Simulation summary

tetragonal lithium tetrafluoroborate [No. 141], compare: structure by PBEsol against the same structure => relative energy ΔE_PBEsol referenced to the lower-energy structure reported for the trial 38 meV atom⁻¹
tetragonal LiTlO2 [No. 141], compare: structure by PBEsol against the same structure => relative energy ΔE_PBEsol referenced to the lower-energy structure reported for the trial 30 meV atom⁻¹